## rock-salt RbCl [Fm-3m, #225]
G0W0+BSE results
binding energy of the lowest direct exciton: 1.093 eV
energy of the lowest bright exciton: 6.921 eV
refractive index at 589 nm with excitons: 1.573
experiment: refractive index 1.465 (at 10000 nm)

## AlGaNb2O8 [Cm]
HSE06+BSE results
binding energy of the lowest direct exciton: 1.235 eV
energy of the lowest bright exciton: 4.348 eV
refractive index at 589 nm with excitons: 2.065

## AlB2N3 [Cmc21]
HSE06+BSE results
binding energy of the lowest direct exciton: 0.443 eV
refractive index at 589 nm with excitons: 2.163

## Ag2ScF5 [Immm], on the lattice of Ag2AlF5
HSE06+BSE results
binding energy of the lowest direct exciton: 1.265 eV

## CaMoO4 [P4/nbm]
HSE06+BSE results
binding energy of the lowest direct exciton: 1.588 eV
energy of the lowest bright exciton: 3.641 eV
reflectance at 589 nm: 12.18 %
refractive index at 589 nm: 2.072
experiment: CaMoO4 (powellite, tetragonal, I41/a): refractive index 1.974 (at 589 nm)

## K2ClBr [P4/mmm, #123]
HSE06+BSE results
binding energy of the lowest direct exciton: 1.011 eV
energy of the lowest bright exciton: 4.863 eV
refractive index at 589 nm with excitons: 1.746

## Ti2K2O5 [C2/m, #12]
HSE06+BSE results
binding energy of the lowest direct exciton: 1.570 eV
energy of the lowest bright exciton: 3.448 eV
onset of strong absorption (10 per μm): 3.883 eV
reflectance at 589 nm: 10.08 %
refractive index at 589 nm: 1.930

## C3H12AlN [R3m]
HSE06+BSE results
binding energy of the lowest direct exciton: 2.079 eV
energy of the lowest bright exciton: 4.740 eV
refractive index at 589 nm with excitons: 1.706

## NbLuSr2O6 [C2/m, #12]
HSE06+BSE results
remark: doubtful
binding energy of the lowest direct exciton: 0.742 eV
energy of the lowest bright exciton: 4.125 eV
refractive index at 589 nm with excitons: 2.138

## TlPbGaF6 [P3]
HSE06+BSE results
binding energy of the lowest direct exciton: 0.798 eV
energy of the lowest bright exciton: 4.914 eV
refractive index at 589 nm with excitons: 1.891

## C14H14N4O6 [P-1, #2], at 1 GPa
HSE06+BSE results
binding energy of the lowest direct exciton: 1.506 eV

## AgBC4N4 [P-43m, #215]
HSE06+BSE results
binding energy of the lowest direct exciton: 1.887 eV
energy of the lowest bright exciton: 4.370 eV
refractive index at 589 nm with excitons: 1.659